Simulation summary

- rhombohedral CdMgO2 (R-3m): GGA-PBEsol unit cell volume (hexagonal axes) 134.3 Å³, number of formula units Z 3
- orthorhombic TiNbO4 (Cmmm): RPBE cell volume (Z = 2) 138.9 Å³, volume per atom 11.57 Å³
- tetragonal BaPdH2 (P4/mmm): GGA-PBEsol unit cell volume 120.9 Å³, number of formula units Z 2, volume per atom 15.11 Å³
- orthorhombic Ba3SnTi2O9 (Amm2): TPSS unit cell volume (30 atoms) 404.6 Å³, volume per atom 13.49 Å³